Calculated properties

tetragonal Rh4Cu3Sb (No. 139)
functional: r2SCAN
formation enthalpy: -0.12 eV/atom

orthorhombic Y3NbO7 (No. 20)
functional: r2SCAN
formation enthalpy: -3.64 eV/atom

tetragonal Sc2NiAg (No. 123)
functional: SevenNet-0 (machine-learned potential)
formation enthalpy: -0.43 eV/atom

hexagonal YRu (No. 194)
functional: r2SCAN
formation enthalpy: -0.30 eV/atom

Rb4Ce3USe8 (R-3m)
functional: r²SCAN+rVV10
formation enthalpy: -1.92 eV/atom

CoRu4Ir4 (I4/mmm)
functional: r2SCAN
formation enthalpy: 0.03 eV/atom

InZnGa6 (P4/mmm)
functional: r2SCAN
formation enthalpy: 0.14 eV/atom

cubic AuBi2 (No. 225)
functional: r²SCAN+rVV10
formation enthalpy: 0.03 eV/atom

trigonal Ti5NbAl2C4 (No. 164)
functional: r2SCAN
formation enthalpy: -0.89 eV/atom

monoclinic Mn4FeGa (No. 12)
functional: r2SCAN
formation enthalpy: -0.11 eV/atom

MoNi5 (P-62m)
functional: HSE06
formation enthalpy: 0.16 eV/atom

L12 TaRh3
functional: r2SCAN
formation enthalpy: -0.65 eV/atom

K2Pb(SO4)2 (R-3m)
functional: r2SCAN
formation enthalpy: -1.85 eV/atom

ZrS (Cmcm)
functional: optB86b-vdW
formation enthalpy: -1.79 eV/atom

AgBi2Te4 (P3m1)
functional: r²SCAN+rVV10
formation enthalpy: -0.19 eV/atom

monoclinic Ga2GeO5 (No. 10)
functional: r2SCAN
formation enthalpy: -1.98 eV/atom

Pd4Pt5Al4 (I4/m)
functional: r2SCAN
formation enthalpy: -0.81 eV/atom

cubic antiperovskite Sr3SnO
functional: r²SCAN+rVV10
formation enthalpy: -1.74 eV/atom

orthorhombic Pd5Ru (No. 65)
functional: GAM
formation enthalpy: 0.15 eV/atom

cubic Ir2Mo3O12 (No. 230)
functional: r²SCAN+U
formation enthalpy: -1.52 eV/atom

orthorhombic Pd2HfGe (No. 63)
functional: r2SCAN
formation enthalpy: -0.71 eV/atom

monoclinic Cs2YPuSe4 (No. 10)
functional: r²SCAN+rVV10
formation enthalpy: -1.94 eV/atom

SbAsTe3 (Cm)
functional: r²SCAN+D3(BJ)
formation enthalpy: -0.05 eV/atom

cubic Cs2RuI6 (No. 225)
functional: LDA
remark: doubtful: it includes the strain energy of another functional's geometry
formation enthalpy: -1.05 eV/atom

triclinic CuPdO3 (No. 2)
functional: r²SCAN+U
formation enthalpy: -0.63 eV/atom

monoclinic K2IrBr2F4 (No. 12)
functional: r2SCAN
formation enthalpy: -1.96 eV/atom

NaCl-type strontium telluride
functional: r2SCAN
formation enthalpy: -2.04 eV/atom

trigonal Ta2NiS4 (No. 164)
functional: r²SCAN+rVV10
formation enthalpy: -1.05 eV/atom

orthorhombic Li3NbSe2Te2 (No. 35)
functional: MACE-MPA-0 (machine-learned potential)
formation enthalpy: -0.89 eV/atom

monoclinic AlGa5Si6P6 (No. 8)
functional: r²SCAN+D4
formation enthalpy: -0.34 eV/atom

orthorhombic Ag14ZnIn (No. 38)
functional: r2SCAN
formation enthalpy: -0.01 eV/atom

rhombohedral InGa5BP7 (No. 160)
functional: r2SCAN
formation enthalpy: -0.34 eV/atom